1. tetragonal ordered Sr0.5Ba0.5RuO3 in P4/mmm, tetragonal: MACE-MPA-0 (machine-learned potential) cell volume V (10 atoms) 130.0 Å³
2. triclinic MnCuZnP2 in P1, triclinic: r2SCAN+rVV10 cell volume V (80 atoms) 1148 Å³